## antiperovskite Cr3GaN [Pm-3m]
GGA-PBEsol results
cell volume (5 atoms): 53.80 Å³

## O2 Sr1 Zn1 [R-3m]
HSE results
unit cell volume (hexagonal axes): 227.1 Å³
number of atoms in the cell: 12
volume per atom: 18.93 Å³

## ordered CuCl0.5Br0.5 [Pmc21]
GGA-PBEsol results
unit cell volume: 161.0 Å³
number of atoms in the cell: 8

## Pd1 Ti1 [P21/m]
GGA-PBEsol results
volume of the unit cell: 60.40 Å³
number of formula units Z: 2

## Sc2Pd3Ag [P4mm]
r²SCAN results
volume of the unit cell (6 atoms): 103.8 Å³

## InPO4 [I-4]
SG4 results
unit cell volume: 213.4 Å³
number of atoms in the cell: 12
volume per atom: 17.79 Å³

## Al4 Ca2 Cu1 Pt1 [Amm2]
SevenNet-l3i5 (machine-learned potential) results
unit-cell volume (Z = 2): 312.3 Å³

## Re [P63/mmc]
GGA-PBE results
unit-cell volume: 59.63 Å³
number of atoms in the cell: 4
volume per atom: 14.91 Å³

## hcp Cu [P63/mmc]
GGA-PBEsol results
unit cell volume (2 atoms): 22.73 Å³

## Mg1 Na2 S6 Sn2 [C2/m]
r²SCAN+rVV10 results
volume of the conventional unit cell: 478.9 Å³
number of formula units Z: 2
volume per atom: 21.77 Å³

## Sc4Co3Cu [P4/mmm]
r²SCAN+rVV10 results
unit cell volume (Z = 1): 126.0 Å³
volume per atom: 15.75 Å³

## Ag1 H1 O6 P2 [C2/c]
r²SCAN+rVV10 results
volume of the unit cell (Z = 4): 465.6 Å³
volume per atom: 11.64 Å³

## MnFeCo [P-3m1]
r²SCAN results
unit cell volume: 72.30 Å³
number of formula units Z: 2

## Pb2 S1 Se1 [R-3m]
PET-MAD-S 1.6 (machine-learned potential) results
unit cell volume (hexagonal axes): 337.6 Å³
number of formula units Z: 3

## eakerite (Ca2Al2SnSi6O18(OH)2·2H2O)
r²SCAN results
volume of the unit cell (78 atoms): 894.7 Å³

## Na1 Sn1 Te2 [I4/mcm]
vdW-DF-cx results
unit cell volume: 499.2 Å³
number of formula units Z: 4